Formula	Space group	Theory	Result
GaAgCa2	P4/mmm, no. 123	MS0	unit cell volume (Z = 1) 100.2 Å³; volume per atom 25.05 Å³
ZnCd3S3Se	P3m1, no. 156	PET-OMat-S (machine-learned potential)	unit cell volume 204.3 Å³; number of formula units Z 1
TaSiC2	P6_3mc, no. 186	GGA-PBEsol	unit cell volume 97.79 Å³; number of formula units Z 2
MgGaInO4	R3m, no. 160	GGA-PBEsol	unit cell volume (hexagonal axes) 245.2 Å³; number of formula units Z 3; volume per atom 11.68 Å³